Simulation summary

| crystal | symmetry | case | functional | result |
|---|---|---|---|---|
| Li2B2S5 | Cmcm | Ge substituting for B, 1 in 8 | PBEsol+D3(BJ) | net spin moment of the cell 1 μB; largest spin moment on one atom 0.149 μB |
| Sc$_{4}$C$_{3}$(100)/BaS$_{3}$(001) interface | - | - | r²SCAN+rVV10 | shortest distance across 1.71 Å |